{"formula": "Cs₂IrClBr₅", "sg": "I4mm", "xc": "HSE06", "net magnetization [μB/atom]": 0.1}
{"formula": "YAgIn", "sg": "P-6m2", "xc": "r2SCAN", "unscreened Drude plasma energy [eV]": 4.80, "lowest of the three principal unscreened plasma energies [eV]": 3.93, "first (lowest) plasmon energy [eV]": 7.15, "LSPR quality factor −ε′/ε″ (λ = 633 nm)": 0.24, "αs (opaque sample) [%]": 45, "daylight transmission at 10 nm thickness [%]": 38}
{"formula": "ThNI", "sg": "P4/nmm", "case": "vacancy on the iodine sublattice (V_I)", "xc": "HSE06", "remark": "further charges may be stable", "(+/0) thermodynamic transition level above the valence band edge [eV]": 2.97, "(+/0) thermodynamic transition level below the conduction band edge [eV]": 0.74, "(0/−) thermodynamic transition level above the valence band edge [eV]": 3.58, "(0/−) thermodynamic transition level below the conduction band edge [eV]": 0.13}
{"formula": "Hf₂Co₂Sn", "sg": "P4/mbm", "xc": "r2SCAN + SOC", "magnetocrystalline anisotropy energy per unit volume [MJ/m³]": -0.89, "MCA energy [meV per magnetic atom]": -0.23}
{"formula": "Zn5TeSe4", "sg": "R3m", "xc": "r2SCAN", "splitting of the top two valence bands [eV]": 0.00}
{"formula": "Rh₆In₅Ga", "sg": "Cmmm", "xc": "r2SCAN", "R(450 nm) [%]": 43, "R(550 nm) [%]": 47, "R(633 nm) [%]": 50, "R(650 nm) [%]": 50}
{"formula": "Zr₂Ir₄P₃", "sg": "P6̄2m", "xc": "r2SCAN", "partial DOS of Zr 4d states at EF per eV and Zr atom": 0.32, "partial DOS of Ir 5d states at EF per eV and Ir atom": 0.14, "partial DOS of P 3p states at EF per eV and P atom": 0.068}
{"formula": "K₂Ag₄S₃", "sg": "C2/m", "case": "cadmium incorporated on the silver sublattice (Cd_Ag), 4i, frac. coords. 0.09 0 0.01, growth conditions minimizing the defect's E_form", "xc": "r2SCAN with HSE06 band edges", "E_form (EF at midgap) [eV]": 0.57}
{"formula": "Zr3TiAu4", "sg": "P4mm", "xc": "r2SCAN", "number of electrons in occupied 4d states per Zr atom": 3.1, "Zr 4d-band center vs. EF (occupied states) [eV]": -1.97, "number of electrons in occupied 3d states per Ti atom": 2.8, "Ti 3d-band center vs. EF (occupied states) [eV]": -1.34, "number of electrons in occupied 5d states per Au atom": 9.6, "Au 5d-band center vs. EF (occupied states) [eV]": -5.13}
{"formula": "NH₄Sn(SO₄)F", "sg": "P2₁/c", "xc": "r2SCAN+rVV10", "K/μ": 2.13, "longitudinal acoustic velocity [km s⁻¹]": 3.70, "transverse speed of sound [km s⁻¹]": 1.99, "mean sound velocity vm [km s⁻¹]": 2.22, "ΘD [K]": 294, "amorphous limit of the lattice thermal conductivity [W m-1 K-1]": 0.85}
{"formula": "Zn₂Ti₂O₅", "sg": "P2₁/m", "xc": "r2SCAN+U", "calculated band-gap energy [eV]": 1.1}
{"formula": "ilmenite-type MgSnO₃", "case": "vacancy on the oxygen sublattice (V_O), under the most favorable growth conditions for the defect", "xc": "r2SCAN with HSE06 band edges", "remark": "further charges may be stable", "defect formation energy ΔHD,q (q = +2, EF = EV) [eV]": -3.40, "defect formation energy ΔHD,q (q = +1, EF = EV) [eV]": -0.96, "defect formation energy ΔHD,q (q = 0, EF = EV) [eV]": 1.82}
{"formula": "K3Ho2ScO6", "sg": "C2/m", "xc": "r2SCAN", "Sc–O nearest-neighbor distance [Å]": 2.18, "Ho–O nearest-neighbor distance [Å]": 2.28, "K–O nearest-neighbor distance [Å]": 2.72}
{"formula": "ZnIn₂SeS₃", "sg": "P2/m", "xc": "r2SCAN+rVV10", "K/μ": 2.17, "longitudinal acoustic velocity [km s⁻¹]": 3.92, "transverse speed of sound [km s⁻¹]": 2.09, "mean sound velocity vm [km s⁻¹]": 2.34, "ΘD [K]": 242, "amorphous limit of the lattice thermal conductivity [W m-1 K-1]": 0.55}
{"formula": "ScGe(010) on CaTiO₃(010)", "xc": "r2SCAN+rVV10 with HSE06 band edges", "remark": "this method failed a lab check: a barrier's change between two metals on one substrate", "Schottky barrier height for electrons [eV]": 0.31, "Schottky barrier height for holes [eV]": 3.61}
{"formula": "ZrZnGa", "sg": "P6₃/mmc", "xc": "r2SCAN", "remark": "metallic, and in good metals electrons carry most of the heat", "K/μ": 1.43, "longitudinal acoustic velocity [km s⁻¹]": 5.64, "transverse speed of sound [km s⁻¹]": 3.39, "mean sound velocity vm [km s⁻¹]": 3.75, "ΘD [K]": 434, "amorphous limit of the lattice thermal conductivity [W m-1 K-1]": 1.0}
{"formula": "K₃Sc₃HfSe₈", "sg": "R3̄m", "xc": "HSE06", "calculated band-gap energy [eV]": 2.0}
{"formula": "SrCuSbS₃", "sg": "P2₁/m", "xc": "r2SCAN", "remark": "has imaginary modes; without LO-TO splitting", "maximum zone-center phonon frequency (no LO-TO splitting) [cm⁻¹]": 279}
{"formula": "ZrRhPt₆", "sg": "P4/mmm", "xc": "r2SCAN", "N(EF) with SOC [per eV per atom]": 0.93, "spin-orbit-corrected cohesive energy E_coh [eV per atom]": 5.73}
{"formula": "Zn₅As₂S₁₀", "sg": "C222", "xc": "r2SCAN", "shear modulus μ [GPa]": 23, "Young modulus [GPa]": 58}
{"formula": "HfGaS₂", "sg": "R3̄m", "xc": "MACE-MPA-0 (machine-learned potential)", "elastic constant C44 [GPa]": 5.89, "ν (Hill average)": 0.217}
{"formula": "AgLaSe₂", "sg": "R3̄m", "xc": "PBEsol", "E_form [eV per atom]": -1.2}
{"formula": "ErBi₂O₄I", "sg": "P4/mmm", "case": "electrons", "xc": "HSE06", "largest ratio of power factor to scattering time at 300 K [×10¹⁰ W/(m K² s)]": 2.2, "largest ratio of power factor to scattering time at 600 K [×10¹⁰ W/(m K² s)]": 6.1, "largest ratio of power factor to scattering time at 900 K [×10¹⁰ W/(m K² s)]": 11}
{"formula": "La₀.₂₆₇Y₀.₇₃₃Ir₃B₂", "sg": "P6/mmm", "case": "random alloy", "xc": "r2SCAN", "atomic volume [Å3/atom]": 14}